Calculated properties

Compound; Symmetry; Functional; Zero-frequency electronic refractive index; Optical dielectric constant; Index of refraction at 589 nm; Optical anisotropy Δn in the long-wavelength limit; Double refraction for 589 nm light; Photon energy at which the direct absorption coefficient reaches 1 μm⁻¹ [eV]
Sr2ScInTe5; Cmc21; r2SCAN+rVV10 shifted to the HSE06 gap; 2.88; 8.27; 3.41; 0.150; 0.292; 1.66